compound & symmetry & case & functional & remark & result \\
\hline
monoclinic Al$_2$Si$_2$O$_7$ & C2/c & native Si interstitial & r2SCAN with HSE06 band edges & - & zero-phonon line for hole capture in charge state 0 4.00 eV; Franck-Condon shift d$_{FC}$ for capture of a hole by a center of charge 0 1.68 eV; PL peak position for radiative hole capture by the 0 charge state 2.32 eV; spectral width of the emission at room temperature (h⁺ capture, initial q = 0) 0.84 eV \\
monoclinic Co$_3$YO$_6$ & C2/m & substitutional F impurity at the O site, on the 8j site with fractional coordinates 0.23, 0.33, 0.69 & r2SCAN with HSE06 band edges & further charges may be stable & zero-phonon line for hole capture in charge state 0 2.56 eV; Franck-Condon shift d$_{FC}$ for capture of a hole by a center of charge 0 0.67 eV; mean phonon energy E$_{ph}$ for capture of a hole by the 0 charge state 46 meV; lower bound on the Huang–Rhys factor S for hole capture in charge state 0 14.6; classical hole capture barrier from the configuration coordinate diagram (initial charge 0) 1.32 eV; PL peak position for radiative hole capture by the 0 charge state 1.89 eV \\
rhombohedral Sc$_2$C$_3$N$_6$ & R-3c & vacant Sc site & r2SCAN with HSE06 band edges & - & no-phonon line energy for electron trapping by the defect in charge state -2 2.67 eV; relaxation energy for electron capture in charge state -2 0.91 eV; mean energy of the phonons coupled to electron capture by a center of charge -2 71 meV; lower-bound estimate of the Huang–Rhys parameter S for electron trapping in charge state -2 12.7; classical electron capture barrier for charge state -2 0.86 eV; E$_{em}$ (radiative e⁻ capture, initial charge -2) 1.77 eV \\
orthorhombic Pt$_3$Ta$_2$Se$_8$ & Pbam & vacant Ta site & r2SCAN with HSE06 band edges & - & zero-phonon line for hole capture in charge state -1 0.69 eV; Franck-Condon shift d$_{FC}$ for capture of a hole by a center of charge -1 0.09 eV; PL peak position for radiative hole capture by the -1 charge state 0.60 eV; spectral width of the emission at room temperature (h⁺ capture, initial q = -1) 0.16 eV \\
delta-WO$_3$ & - & interstitial Cu & r2SCAN with HSE06 band edges & further charges may be stable & zero-phonon line for hole capture in charge state +1 2.07 eV; Franck-Condon shift d$_{FC}$ for capture of a hole by a center of charge +1 0.89 eV; mean phonon energy E$_{ph}$ for capture of a hole by the +1 charge state 44 meV; lower bound on the Huang–Rhys factor S for hole capture in charge state +1 20.4; classical hole capture barrier from the configuration coordinate diagram (initial charge +1) 0.39 eV; PL peak position for radiative hole capture by the +1 charge state 1.18 eV \\
BaY2O4 & Pnma & interstitial Y & HSE06 hybrid DFT & further charges may be stable & zero-phonon line for hole capture in charge state +2 4.43 eV; Franck-Condon shift d$_{FC}$ for capture of a hole by a center of charge +2 0.86 eV; mean phonon energy E$_{ph}$ for capture of a hole by the +2 charge state 52 meV; lower bound on the Huang–Rhys factor S for hole capture in charge state +2 16.6; classical hole capture barrier from the configuration coordinate diagram (initial charge +2) 3.68 eV; PL peak position for radiative hole capture by the +2 charge state 3.56 eV \\
trigonal K$_2$GeF$_6$ & - & vacant F site & r2SCAN with HSE06 band edges & - & zero-phonon line for hole capture in charge state 0 5.66 eV; Franck-Condon shift d$_{FC}$ for capture of a hole by a center of charge 0 2.60 eV; mean phonon energy E$_{ph}$ for capture of a hole by the 0 charge state 47 meV; lower bound on the Huang–Rhys factor S for hole capture in charge state 0 55.0; classical hole capture barrier from the configuration coordinate diagram (initial charge 0) 0.90 eV; PL peak position for radiative hole capture by the 0 charge state 3.06 eV \\
hexagonal Mg$_3$BN$_3$ & P6$_3$/mmc & substitutional Si impurity at the B site & r2SCAN with HSE06 band edges & - & zero-phonon line for hole capture in charge state -1 1.52 eV; Franck-Condon shift d$_{FC}$ for capture of a hole by a center of charge -1 0.93 eV; classical hole capture barrier from the configuration coordinate diagram (initial charge -1) 0.09 eV; PL peak position for radiative hole capture by the -1 charge state 0.58 eV \\
orthorhombic GaYBa$_2$Te$_5$ & Cmc2$_1$ & vacant Te site, site at 0 0.5 0.92, multiplicity 4, Wyckoff letter a & r2SCAN+rVV10 with HSE06 band edges & further charges may be stable & no-phonon line energy for electron trapping by the defect in charge state +2 0.59 eV; relaxation energy for electron capture in charge state +2 0.40 eV; mean energy of the phonons coupled to electron capture by a center of charge +2 10 meV; lower-bound estimate of the Huang–Rhys parameter S for electron trapping in charge state +2 39.6; classical electron capture barrier for charge state +2 0.02 eV \\
rhombohedral ScLi$_2$IO$_6$ & R3 & substitutional N impurity at the O site, 9b (0.01, 0.38, 0.45) & r2SCAN with HSE06 band edges & - & zero-phonon line for hole capture in charge state -1 2.77 eV; Franck-Condon shift d$_{FC}$ for capture of a hole by a center of charge -1 1.19 eV; mean phonon energy E$_{ph}$ for capture of a hole by the -1 charge state 63 meV; lower bound on the Huang–Rhys factor S for hole capture in charge state -1 18.9; classical hole capture barrier from the configuration coordinate diagram (initial charge -1) 0.52 eV; PL peak position for radiative hole capture by the -1 charge state 1.58 eV \\
tetragonal Cd$_2$HgMgS$_4$ & I-42m & substitutional Li impurity at the Hg site & r2SCAN+rVV10 with HSE06 band edges & further charges may be stable & no-phonon line energy for electron trapping by the defect in charge state 0 1.92 eV; relaxation energy for electron capture in charge state 0 0.76 eV; mean energy of the phonons coupled to electron capture by a center of charge 0 22 meV; lower-bound estimate of the Huang–Rhys parameter S for electron trapping in charge state 0 33.9; classical electron capture barrier for charge state 0 0.44 eV; E$_{em}$ (radiative e⁻ capture, initial charge 0) 1.16 eV \\
rutile (TiO$_2$) & - & interstitial H & HSE06 hybrid DFT & further charges may be stable & zero-phonon line for hole capture in charge state 0 3.13 eV; Franck-Condon shift d$_{FC}$ for capture of a hole by a center of charge 0 0.78 eV; mean phonon energy E$_{ph}$ for capture of a hole by the 0 charge state 82 meV; lower bound on the Huang–Rhys factor S for hole capture in charge state 0 9.5; classical hole capture barrier from the configuration coordinate diagram (initial charge 0) 1.78 eV; PL peak position for radiative hole capture by the 0 charge state 2.35 eV \\
rhombohedral CaZnC$_2$O$_6$ & R-3 & vacant Ca site & r2SCAN with HSE06 band edges & - & no-phonon line energy for electron trapping by the defect in charge state -1 4.14 eV; relaxation energy for electron capture in charge state -1 1.42 eV; mean energy of the phonons coupled to electron capture by a center of charge -1 94 meV; lower-bound estimate of the Huang–Rhys parameter S for electron trapping in charge state -1 15.2; classical electron capture barrier for charge state -1 1.30 eV; E$_{em}$ (radiative e⁻ capture, initial charge -1) 2.72 eV \\
Li4Ta3NbO12 & R3 & Li vacancy, site 3a at 0 0 0.5 & r2SCAN with HSE06 band edges & - & no-phonon line energy for electron trapping by the defect in charge state 0 4.24 eV; relaxation energy for electron capture in charge state 0 1.38 eV; mean energy of the phonons coupled to electron capture by a center of charge 0 52 meV; lower-bound estimate of the Huang–Rhys parameter S for electron trapping in charge state 0 26.4; classical electron capture barrier for charge state 0 1.47 eV; E$_{em}$ (radiative e⁻ capture, initial charge 0) 2.85 eV \\
HfGeO4 & I41/a & interstitial O & r2SCAN with HSE06 band edges & - & no-phonon line energy for electron trapping by the defect in charge state +1 5.16 eV; relaxation energy for electron capture in charge state +1 1.03 eV; E$_{em}$ (radiative e⁻ capture, initial charge +1) 4.13 eV; emission linewidth at room temperature for electron capture by the +1 charge state 0.66 eV \\
2H-MoTe2 & P63/mmc & interstitial Mo & HSE06 hybrid DFT & - & zero-phonon line for hole capture in charge state 0 0.77 eV; Franck-Condon shift d$_{FC}$ for capture of a hole by a center of charge 0 0.05 eV; PL peak position for radiative hole capture by the 0 charge state 0.72 eV; spectral width of the emission at room temperature (h⁺ capture, initial q = 0) 0.12 eV \\